First-principles data

Crystal	Space group	Case	Theory	Extinction ratio of the wire grid at 365 nm [dB]	TM transmittance of the wire-grid polarizer at 365 nm [%]
monoclinic Cr$_{3}$Se$_{4}$	-	-	Meep, on r2SCAN	20.4	69
Sb$_{2}$Sc$_{3}$Se	#71	gap: HSE06, wavelength: 365, period: 100, width: 30, height: 150	Meep, on PBEsol	27.8	65